## LaPtAs (space group P-6m2)
r2SCAN meta-GGA results
formation energy: -1.47 eV atom⁻¹

## TiWC (space group #156)
PET-OMat-S (machine-learned potential) results
lowest optical phonon frequency at Γ (imaginary shown as negative): 185.9 cm-1

## Ag2BaSnS4 (space group I-42m)
HSE06 hybrid DFT results
formation energy: -0.89 eV atom⁻¹

## Cs4BaI6 (space group P4/mmm)
r2SCAN+rVV10, harmonic results
lowest optical phonon frequency ω_opt(Γ) in r2SCAN (< 0 if imaginary): 27 cm-1
highest Γ-point phonon frequency without LO-TO splitting (r2SCAN): 96 cm-1
r2SCAN frequency of the softest cell-doubling mode (imaginary shown as negative): 10 cm-1
r²SCAN minimum phonon frequency (negative if imaginary, otherwise set to 0): 0 cm-1
highest lattice vibrational frequency from the r2SCAN meta-GGA: 103 cm-1
mean vibrational frequency from the r²SCAN functional: 58 cm-1

## NaTaN2 (space group #166)
r2SCAN meta-GGA results
density: 8.11 g cm⁻³

## Ga3AlInAsSb4 (space group Cm)
r2SCAN meta-GGA results
average distance between Al and its 4 nearest neighbours: 2.604 Å
average distance between In and its 4 nearest neighbours: 2.796 Å

## cubic RbPbI3 (space group Pm-3m)
r2SCAN+rVV10 results
formation energy: -1.05 eV atom⁻¹

## LaRu2Ga2B (space group #123)
r2SCAN with the coupling to phonons results
electronic specific heat coefficient γ calculated with r2SCAN: 3.81 mJ/(mol K²)

## ZnSnP2 (space group #122), fixed ZnSnAs2 cell
PET-OMAD-S (machine-learned potential) results
elastic constant C44: 41.41 GPa
ν (Hill average): 0.174
vL (polycrystal): 4.540 km/s
polycrystalline transverse sound velocity: 2.851 km/s
θD from elastic constants: 319.3 K
experimental value: unstrained ZnSnP2 (chalcopyrite, I-42d): Debye temperature = 352 K

## ordered CuBr0.75Cl0.25 (space group #215)
DFT (PBEsol) results
CBM effective mass: 0.14 m₀

## Ba2NiNbO6 (space group #166)
r2SCAN meta-GGA results
highest magnetic moment on any atom: 1.67 μ_B
magnetization: 0.00 T
min(E_non-FM) − EFM: -1 meV per magnetic atom

## La3Th5P8 (space group #166)
PBEsol, quasi-harmonic to first order results
direction-averaged linear CTE at 300 K from PBEsol: 6.7 ×10⁻⁶ K⁻¹
linear thermal expansivity α averaged from 300 K to 1000 K using the PBEsol functional: 7.2 ×10⁻⁶ K⁻¹
Grüneisen γ (PBEsol, 300 K): 1.34
PBEsol thermal pressure coefficient at 300 K: 2.08 MPa/K